Computed values

Within r2SCAN, the (310) surface of ScZr4N4 (I4/m) is found to have a r2SCAN molecular adsorption energy of NH3 of -0.91 eV.